- TaW2Mo [#47]: EAM (force field) unit cell volume 65.10 Å³, number of atoms in the cell 4
- Zr2Ni2Sn [#136]: PBEsol unit cell volume (20 atoms) 332.9 Å³
- 3R-silver indium oxide: optB88-vdW unit cell volume (hexagonal axes, 12 atoms) 185.4 Å³, volume per atom 15.45 Å³
- NiVF8 [#7]: r²SCAN+U unit cell volume 250.8 Å³, number of atoms in the cell 20
- Hg8Se2Te3S3 [#6]: MACE-MPA-0 (machine-learned potential) unit cell volume 508.7 Å³, number of formula units Z 1, volume per atom 31.80 Å³
- Fe5Co4Ni [#83]: PBEsol unit cell volume (Z = 1) 109.6 Å³
- SrCaZr2O6 [P4/mmm]: PBE unit cell volume (10 atoms) 144.0 Å³
- Mg2PI [#166]: r2SCAN unit cell volume (hexagonal axes, 24 atoms) 616.1 Å³, volume per atom 25.67 Å³